First-principles data

Q: What does HSE06+BSE give for MgI2 (magnesium diiodide) (R-3m, #166)?
A: The Eb^exc of the direct-exciton ground state is 0.400 eV and the 589 nm refractive index with excitonic contributions included is 2.317.

Q: What does G0W0+BSE give for NBrCl (P-1) (+1.6% biaxial strain in the (100) plane)?
A: The Eb^exc of the direct-exciton ground state is 1.866 eV, the lowest dipole-allowed exciton energy is 4.213 eV and the 589 nm refractive index with excitonic contributions included is 1.920.

Q: What does HSE06+BSE give for CH4N2Te (P21212, #18)?
A: The Eb^exc of the direct-exciton ground state is 0.899 eV.

Q: What does HSE06+BSE give for C2H12B2N2 (P21/c, #14) (at 4 GPa)?
A: The Eb^exc of the direct-exciton ground state is 1.184 eV, the lowest dipole-allowed exciton energy is 6.840 eV and the 589 nm refractive index with excitonic contributions included is 1.835.

Q: What does HSE06+BSE give for AgLi2IrH6 (P-3m1)?
A: The Eb^exc of the direct-exciton ground state is 0.519 eV and the 589 nm refractive index with excitonic contributions included is 2.187.

Task: estimate the G0W0+BSE result for BiN2F5 (Immm) (+1.2% shear strain between [010] and [100]).
Answer: Eb^exc of the direct-exciton ground state 3.548 eV, lowest dipole-allowed exciton energy 4.177 eV and 589 nm refractive index with excitonic contributions included 1.458

Task: estimate the G0W0+BSE result for a sheet of WMo2S6 (+1.5% biaxial strain in its plane).
Answer: Eb^exc of the direct-exciton ground state 0.481 eV and lowest dipole-allowed exciton energy 1.978 eV

Q: What does HSE06+BSE give for SrN6 (P21/m) (+1.5% uniaxial strain along [100])?
A: The Eb^exc of the direct-exciton ground state is 2.520 eV, the R at 589 nm is 8.418 % and the refractive index n (λ = 589 nm) is 1.817.